[TASK] cubic LuNi4In intermetallic (No. 216): DOS within ~0.2 eV of EF = 0.672 states/eV per atom
[r2SCAN+rVV10 with HSE06 band edges] orthorhombic barium scandium telluride (BaSc2Te4) (No. 62), Ba-site K: ε(0/1-) − Ev = 0.02 eV, Ec − ε(0/1-) = 1.02 eV
[r²SCAN] monoclinic HfTa8Nb2 intermetallic (No. 12): closest Ta–Nb contact distance = 2.82 Å, NN Ta–Ta separation = 2.83 Å, closest Hf–Ta contact distance = 2.96 Å
[r2SCAN shifted to the HSE06 gap] monoclinic yttrium bismuth molybdenum oxide (YBi3Mo2O12) (No. 15): index of refraction for b-polarized light (589 nm) = 2.29, index of refraction at 589 nm for light polarized 6° from the c-axis = 2.34, n (λ = 589 nm, E nearly ⊥ bc) = 2.37
[r²SCAN] tetragonal calcium magnesium germanide (CaMg2Ge2) (No. 129): L* (CIELAB colour) = 72, CIE a* = -3, CIELAB b* = -10, C* = 11
[r2SCAN+rVV10] Mg3O2(SeO3) (P21/c): theoretical smallest direct gap = 4.31 eV
[r²SCAN] K3NO4 (Pnma): low-frequency dielectric constant = 6.9
[r2SCAN+rVV10] La3InSb (Fmmm): electronic DOS at the Fermi energy = 0.54 per eV per atom
[r²SCAN] tetragonal NbAgAu4 intermetallic (No. 123): Fermi-level density of states g(EF) in the presence of SOC = 0.46 per eV per atom
[rVV10] monoclinic CaMnBr4Cl2 (No. 5): bulk modulus K = 18 GPa
[r2SCAN+rVV10] triclinic C14H12Cl6Si2 (No. 2): electron effective mass at 4° from [110] = 2.0 mₑ, electron effective mass at 4° from [1−11] = 2.5 mₑ, electron effective mass at 29° from [10−1] = 7.0 mₑ
[HSE06] wurtzite SiC, under uniaxial strain of +0.5% in the [11-20] direction: theoretical energy gap = 3.19 eV; vs experiment: unstrained SiC (2H, P63mc): band gap 3.33 eV (indirect, exciton gap)
[r²SCAN] rhombohedral ordered Cu4Se1.5S1.5 (No. 166): bare plasma frequency ωpl = 2.03 eV, square root of the mean-square Fermi velocity = 3.33 ×10⁵ m/s, product of resistivity and mean free path = 43.9 ×10⁻¹⁶ Ω m², minimum unscreened plasma frequency = 1.97 eV, largest principal value of ωp = 2.05 eV, ρλ along the most favorable axis = 43.1 ×10⁻¹⁶ Ω m²
[r²SCAN] rhombohedral In2Sn intermetallic (No. 166): In-5s N(EF) per eV per In atom = 0.085, In-5p N(EF) per eV per In atom = 0.29, Sn-5s N(EF) per eV per Sn atom = 0.053, Sn-5p N(EF) per eV per Sn atom = 0.34
[r2SCAN with HSE06 band edges] monoclinic Li4Ca2MgSi2N6 (No. 12), Mg vacancy: PL band width W(300 K) for electron capture by the -1 state = 0.52 eV
[r2SCAN+rVV10] monoclinic tin sulfide (Sn3S4) (No. 12): closest Sn–S contact distance = 2.56 Å